monoclinic tantalum pentoxide (110)/cubic barium oxide (100) junction by r²SCAN+rVV10 -> ideal work of separation (W_sep) 1.61 J m⁻², shortest film–substrate distance 1.92 angstrom, interfacial dipole shift 2.54 eV
Ta3Ti in #129 by HSE06 hybrid DFT -> heat of formation 0.07 eV/atom
Zn5Cu2Ru in #139 by r²SCAN, from the optical spectrum -> Drude plasma frequency 5.12 eV
Sc2O2Te in #139, hole-type charge carriers by r²SCAN + spin-orbit coupling (remark: The undoped crystal's own electrons and holes change the coefficient by 10 μV/K or more up to 10¹⁹ per cm³ at 600 K and up to 10²⁰ at 900 K, and the second set's often at heavier doping and lower temperature too. Those values hang on the gap, and on giving electrons and holes the same relaxation time. r2SCAN usually makes a gap too narrow. HSE06 gives these bands a gap of 0.55 eV) -> Seebeck coefficient (1e+18 cm⁻³ doping, 900 K) 212 uV/K, Seebeck coefficient (1e+19 cm⁻³ doping, 900 K) 227 uV/K, Seebeck coefficient (1e+20 cm⁻³ doping, 900 K) 269 uV/K, Seebeck coefficient (1e+21 cm⁻³ doping, 900 K) 124 uV/K
C4H9NaO7 in #2, hole-type charge carriers by r²SCAN + spin-orbit coupling (remark: The holes are so heavy that they may hop rather than move in bands, which the calculation assumes) -> Seebeck coefficient (1e+18 cm⁻³ doping, 900 K) 904 uV/K, Seebeck coefficient (1e+19 cm⁻³ doping, 900 K) 706 uV/K, Seebeck coefficient (1e+20 cm⁻³ doping, 900 K) 508 uV/K, Seebeck coefficient (1e+21 cm⁻³ doping, 900 K) 312 uV/K
monolayer GaS on HfN(100) by r²SCAN+rVV10 (remark: the sheet didn't stay whole) -> energy per unit area to separate the interface into unrelaxed slabs 1.91 J m⁻², vertical separation dz at the interface 2.69 angstrom, contact work function 2.25 eV, vacuum level change (sheet-covered minus bare surface) 1.83 eV
Y2WN4 in Pnma by fully quasi-harmonic phonons in HSE06 (with r²SCAN's k-mesh correction) -> directionally averaged coefficient of linear thermal expansion at 300 K from HSE06 within the full quasiharmonic approximation 6.2 ppm/°C
PdGeTe4 in #36 by r²SCAN+rVV10 -> heat of formation -0.15 eV/atom